Computed values

Al2GaP2As [Imm2] was studied in GFN1-xTB (tight binding), where its conventional cell volume equals 263.0 Å³, its number of atoms in the cell equals 12 and its volume per atom equals 21.91 Å³. ordered Hf0.5Zr0.5S2 [P21/m] was studied in CHGNet 0.3.0+D3(BJ) (machine-learned potential), where its conventional cell volume equals 236.1 Å³, its number of atoms in the cell equals 12 and its volume per atom equals 19.67 Å³. Within DFT (PBE), AgRuF7 [Imma] is found to have a conventional cell volume (36 atoms) of 678.2 Å³. BaIn2 [P4/nmm] was studied in DFT (PBEsol), where its conventional cell volume equals 199.1 Å³ and its number of atoms in the cell equals 6. La2AsBi [R-3m] was studied in PET-OMAD-S (machine-learned potential), where its conventional cell volume (hexagonal axes) equals 387.3 Å³, its number of formula units Z equals 3 and its volume per atom equals 32.27 Å³. TmPt3Si2 [Imma] was studied in DFT (r2SCAN), where its conventional cell volume (Z = 4) equals 397.4 Å³. Within SevenNet-0+D3(BJ) (machine-learned potential), C18H22P2O4 [P-1] is found to have a conventional cell volume of 444.3 Å³ and a number of formula units Z of 1. Ti4Fe3Co [Im-3m] was studied in DFT (PBE), where its conventional cell volume (Z = 2) equals 207.7 Å³ and its volume per atom equals 12.98 Å³. Within hybrid DFT (HSE06), KCuF2 [R-3m] is found to have a conventional cell volume (hexagonal axes) of 259.2 Å³ and a number of atoms in the cell of 12. Within hybrid DFT (HSE06), ferroferric oxide [R-3] is found to have a conventional cell volume (hexagonal axes) of 1745 Å³ and a number of atoms in the cell of 126. Within DFT (PBEsol), MgZnZr2P4O16 [C2/m] is found to have a conventional cell volume of 576.6 Å³ and a number of formula units Z of 2. Within DFT (PBE), ZrCrN2 [P4/mmm] is found to have a conventional cell volume of 43.63 Å³ and a number of atoms in the cell of 4. ordered MgSi0.5Ge0.5As2 [I-4] was studied in WC, where its conventional cell volume (16 atoms) equals 390.1 Å³. Within PET-MAD-S 1.6 (machine-learned potential), SrMgAl4 [P6/mmm] is found to have a conventional cell volume (Z = 1) of 134.1 Å³ and a volume per atom of 22.35 Å³. Co2Ni5Pt4 [C2/m] was studied in DFT (r2SCAN), where its conventional cell volume equals 280.9 Å³, its number of atoms in the cell equals 22 and its volume per atom equals 12.77 Å³. Within r2SCAN+D4, cadmium telluromolybdate [P-421m] is found to have a conventional cell volume of 252.0 Å³, a number of atoms in the cell of 18 and a volume per atom of 14.00 Å³. Within DFT (r2SCAN), CaPd3As2 [C2/m] is found to have a conventional cell volume of 648.4 Å³ and a number of atoms in the cell of 36. SrZnO2 [Cmcm] was studied in optB88-vdW, where its conventional cell volume (Z = 4) equals 224.7 Å³ and its volume per atom equals 14.04 Å³. TiNbB4 [Immm] was studied in DFT (r2SCAN), where its conventional cell volume (Z = 2) equals 106.6 Å³. Within DFT (LDA), PbOS [P4/nmm] is found to have a conventional cell volume (Z = 2) of 99.51 Å³. Within DFT (r2SCAN), ordered Ta0.75Nb0.25VO5 [Pm] is found to have a conventional cell volume of 460.6 Å³, a number of atoms in the cell of 28 and a volume per atom of 16.45 Å³. Ru3Te5 [C2/c] was studied in r2SCAN+rVV10, where its conventional cell volume (Z = 4) equals 697.6 Å³. Within r2SCAN+rVV10, PbEu3S4 [Cmmm] is found to have a conventional cell volume (16 atoms) of 407.8 Å³. WMoO6 [Pmc21] was studied in rVV10, where its conventional cell volume equals 206.0 Å³ and its number of formula units Z equals 2.